Calculated properties

With r²SCAN+rVV10, we obtain for Ni2Sn2Al (space group P-3m1) a unit cell volume of 81.87 Å³ and a number of formula units Z of 1.

With HSE06, we obtain for Cs$_{2}$Cd$_{2}$SPo$_{2}$ (space group C2/m, no. 12) a unit cell volume of 563.3 Å³ and a number of formula units Z of 2.

With PET-MAD-S 1.6 (machine-learned potential), we obtain for CaAuZn$_{2}$ (space group R3m, no. 160) a unit cell volume (hexagonal axes, 12 atoms) of 251.2 Å³.

With HSE06+D3, we obtain for Cd$_{4}$Se$_{3}$S (space group Pmn2$_{1}$, no. 31) a cell volume of 430.2 Å³ and a number of formula units Z of 2.

Calculations on Rb$_{2}$LiSeI (space group P4/nmm, no. 129) with r²SCAN yield a unit-cell volume (Z = 2) of 357.5 Å³ and a volume per atom of 35.75 Å³.

Calculations on Ta (space group Cccm, no. 66) with rMS-RPBEl yield a unit cell volume (12 atoms) of 218.7 Å³.

With r²SCAN+D3(BJ), we obtain for SOI$_{2}$ (space group P2$_{1}$/m, no. 11) a conventional cell volume (Z = 2) of 244.8 Å³.

With GGA-PBEsol, we obtain for V$_{3}$WC$_{4}$ (space group Pm$\bar{3}$m, no. 221) a cell volume V of 73.44 Å³, a number of atoms in the cell of 8 and a volume per atom of 9.180 Å³.

Calculations on MgMn2Rh2P4 (space group Cmcm) with r²SCAN+rVV10 yield a unit cell volume (Z = 4) of 543.2 Å³ and a volume per atom of 15.09 Å³.

Calculations on Sr$_{3}$Mn$_{2}$O$_{5}$ (space group Immm, no. 71) with PBE+U yield a unit cell volume (20 atoms) of 307.0 Å³.

With r²SCAN, we obtain for Hg2Cd3S5 (space group R3m) a cell volume V (hexagonal axes) of 772.9 Å³ and a number of formula units Z of 3.

With GGA-PBE, we obtain for Ba$_{2}$PbRuO$_{6}$ (space group C2/m, no. 12) a volume of the conventional unit cell of 301.4 Å³, a number of formula units Z of 2 and a volume per atom of 15.07 Å³.